DFT results

r2SCAN+rVV10 gives AlN(11-20) on ScAl3N4(010) [wurtzite (11-20)] a work of interfacial separation of 4.63 J/m2, a smallest cross-interface atomic separation of 1.87 Å and a dipole-induced potential shift at the interface of 0.891 eV.
r2SCAN with HSE06 band edges predicts that a substitutional C impurity at the Si site in β-silicon nitride has a number of unpaired electrons (q = +1) of 1, a number of unpaired electrons (q = 0) of 0.00, a number of unpaired electrons (q = -1) of 1 and a number of unpaired electrons (q = -2) of 0.00.
HSE06 hybrid DFT predicts that lithium zirconium chloride (Li2ZrCl6) [R-3] has a calculated direct band gap of 4.93 eV and a calculated band gap including spin-orbit coupling of 4.81 eV.
r2SCAN meta-GGA gives Au4Cu3Mn [Pmma] a ΔEf of -0.12 eV/atom.
r2SCAN meta-GGA predicts that La8Ga2Ge [C2/m] has an unsigned quadrupole coupling constant (QCC) of Ge of 23.3 MHz and a max. NQR freq. (Ge) of 3.88 MHz.
r2SCAN meta-GGA gives AsBaPPd2 [I4/mmm] an imaginary part of the interband dielectric function at 3 eV of 10 and an imaginary part of the interband dielectric function at 5 eV of 6.7.
r2SCAN+rVV10 with HSE06 band edges predicts that interstitial Si in 2H-MoS2 [P63/mmc] has a ZPL position for hole capture by a center of charge +1 of 0.81 eV, a structural relaxation energy after a defect of charge +1 captures a hole of 0.04 eV, a peak photon energy emitted if hole capture by the +1 charge state is radiative of 0.78 eV and a full width at half maximum of the emission band at room temperature for hole capture at charge +1 of 0.10 eV.
r2SCAN meta-GGA predicts that AuS3ScSn [Pnma] has an electric field gradient Vzz at Sc of 1.90 ×10²¹ V/m², an EFG asymmetry parameter η at the Sc site of 0.08, an unsigned quadrupole coupling constant (QCC) of Sc of 10.1 MHz, a max. NQR freq. (Sc) of 2.17 MHz, an electric field gradient Vzz at Sn of 13.7 ×10²¹ V/m² and an EFG asymmetry parameter η at the Sn site of 0.79.